{"formula": "In2AsP", "sg": "I-42d", "case": "Ni on In's site, in the growth that favours it most", "xc": "r2SCAN+rVV10 with HSE06 band edges", "defect formation energy at mid-gap [eV]": 1.99}